crystal & space group & theory & remark & result \\
\hline
Na2Pd3O4 & Immm & MACE-MPA-0 (machine-learned potential) & - & unit cell volume (Z = 2) 226.2 Å³; volume per atom 12.57 Å³ \\
Rh$_{2}$Pt$_{7}$ & Fmmm, #69 & DFT (PBEsol) & - & unit cell volume 529.0 Å³; number of formula units Z 4 \\
Mg$_{2}$ZrIn & C2/m, #12 & HSE12s & - & cell volume 171.4 Å³; number of atoms in the cell 8 \\
PbMgS2 & P3m1 & PET-MAD-S 1.6 (machine-learned potential) & - & volume of the conventional unit cell 113.1 Å³; number of formula units Z 1 \\
ZrSn2S3Se3 & R3 & r2SCAN+D3(BJ) & - & unit cell volume (hexagonal axes) 673.1 Å³; number of atoms in the cell 27 \\
BiP6 & C2/m & DFT (LDA) & - & cell volume 255.2 Å³; number of atoms in the cell 14 \\
Ag$_{6}$BiAsO$_{8}$ & R3, #146 & DFT (PBEsol) & doubtful: it relaxed to a cell whose proportions differ from the given one's by over 8% & volume of the conventional unit cell (hexagonal axes) 678.1 Å³; number of formula units Z 3 \\
Ca$_{3}$Au$_{2}$O$_{4}$ & C2/m, #12 & DFT (r2SCAN) & - & volume of the conventional unit cell (18 atoms) 275.0 Å³ \\
NaLiZr4O8 & F-43m & DFT (PBE) & - & volume of the unit cell 773.1 Å³; number of atoms in the cell 56; volume per atom 13.81 Å³ \\
Cu$_{2}$CoRhO$_{4}$ & P$\bar{3}$m1, #164 & DFT (r2SCAN) & - & cell volume 85.68 Å³; number of formula units Z 1; volume per atom 10.71 Å³ \\
hcp lithium metal & P6$_{3}$/mmc, #194 & DFT (r2SCAN) & - & unit cell volume (2 atoms) 42.25 Å³ \\
La2MgSiN4 & P21/m & r2SCAN+rVV10 & - & unit cell volume (Z = 2) 219.2 Å³; volume per atom 13.70 Å³ \\
Al4 S2 Se1 Te1 & P3m1, No. 156 & r2SCAN+D3(BJ) & - & conventional cell volume 197.8 Å³; number of formula units Z 1 \\
WRuNi$_{2}$ & P4/mmm, #123 & LAK & - & volume of the conventional unit cell 52.19 Å³; number of atoms in the cell 4 \\
LiBaPt$_{2}$Sn$_{2}$ & P$\bar{3}$m1, #164 & DFT (r2SCAN) & - & volume of the conventional unit cell (6 atoms) 142.9 Å³; volume per atom 23.81 Å³ \\
HfSc$_{3}$Co$_{2}$ & Fmm2, #42 & HSEsol & - & unit cell volume (24 atoms) 427.9 Å³ \\
PtRhCuAl3 & I4/mmm & PET-OMAD-S (machine-learned potential) & doubtful: it relaxed to a cell whose proportions differ from the given one's by over 8% & unit cell volume 321.8 Å³; number of atoms in the cell 24 \\
Pb4GeTe5 & Immm & DFT (r2SCAN) & - & unit cell volume 665.5 Å³; number of atoms in the cell 20 \\
fresnoite-type Rb$_{2}$V$_{3}$O$_{8}$ & - & r2SCAN+U & - & unit-cell volume 444.3 Å³; number of formula units Z 2 \\
CoGe & Pnma & RPBE & - & unit cell volume 108.6 Å³; number of atoms in the cell 8 \\
Gd$_{2}$CF$_{2}$ & P$\bar{3}$m1, #164 & hybrid DFT (HSE06) & - & unit cell volume (5 atoms) 77.80 Å³ \\
Sn2Si5C & P-42m & DFT (PBE) & - & volume of the conventional unit cell (8 atoms) 165.1 Å³; volume per atom 20.64 Å³ \\
Ti$_{2}$MnNiLi$_{2}$O$_{8}$ & C2/m & r2SCAN+U & - & unit cell volume (28 atoms) 287.0 Å³ \\
Nb$_{3}$RuCN$_{2}$ & Imm2, #44 & hybrid DFT (HSE06) & - & unit cell volume 160.9 Å³; number of formula units Z 2; volume per atom 11.49 Å³ \\
Y6BiSe5 & C2/m & DFT (PBEsol) & - & conventional cell volume (Z = 2) 581.8 Å³ \\
Ba4Ni3Ge20 & Pm-3n & DFT (r2SCAN) & - & unit-cell volume (54 atoms) 1200 Å³ \\
Ag$_{2}$CdSiS$_{4}$ & Pc, #7 & r2SCAN+rVV10 & - & unit cell volume 351.0 Å³; number of atoms in the cell 16 \\
Ba$_{7}$Ag$_{4}$Au & Cm, #8 & DFT (r2SCAN) & - & unit cell volume 1036 Å³; number of formula units Z 2 \\
CaIrSi$_{2}$ & Cmcm, #63 & DFT (r2SCAN) & - & unit cell volume 292.5 Å³; number of atoms in the cell 16 \\
lanthanum scandate & P3m1, #156 & SevenNet-0 (machine-learned potential) & - & cell volume V 71.28 Å³; number of formula units Z 1 \\
BaInGaH2 & P3m1 & DFT (r2SCAN) & - & unit cell volume 97.15 Å³; number of atoms in the cell 5 \\
Zr$_{2}$Cu$_{3}$Ga & Fmmm, #69 & DFT (PBEsol) & - & volume of the unit cell (48 atoms) 733.1 Å³; volume per atom 15.27 Å³ \\